DFT results

## Sr3NiO4 (Pm-3m)
r2SCAN meta-GGA results
conventional cell volume: 123.5 Å³
number of atoms in the cell: 8
volume per atom: 15.44 Å³

## atokite (SnPd₃)
PET-MAD-S 1.6 (machine-learned potential) results
conventional cell volume: 64.22 Å³
number of formula units Z: 1

## orthorhombic CuCo₂La (Pmmn)
r2SCAN meta-GGA results
conventional cell volume: 145.4 Å³
number of formula units Z: 2
volume per atom: 18.18 Å³

## cubic CdRbF₃
r2SCAN meta-GGA results
conventional cell volume: 86.10 Å³
number of atoms in the cell: 5

## lonsdaleite (C) (P6₃/mmc)
DFT (PBEsol) results
conventional cell volume (4 atoms): 22.55 Å³

## B33 TiNi (Cmcm)
TM results
conventional cell volume: 107.4 Å³
number of atoms in the cell: 8

## orthorhombic In₂PdLa (Cmcm)
r2SCAN meta-GGA results
conventional cell volume (Z = 4): 381.8 Å³
volume per atom: 23.86 Å³

## Li4Cl3I (R-3m)
MACE-MPA-0 (machine-learned potential) results
conventional cell volume (hexagonal axes): 473.9 Å³
number of formula units Z: 3